Simulation summary

According to PET-MAD corrected by r2SCAN, by classical dynamics at 300 K, L12 ZrPt3 (Pm-3m) (temperature: 1600) has a linear CTE at 300 K (MD, DFT-corrected potential) of 9.0 ppm/K.